According to r²SCAN+rVV10, ordered In<sub>0.75</sub>Al<sub>0.25</sub>As (space group P-43m) has a specific heat capacity at 300 K of 0.279 J/g·K.
At the r²SCAN+rVV10 level, Ag1 Al2 Cu1 Te4 (space group I-4) shows a specific heat capacity at 300 K of 0.257 J/g·K.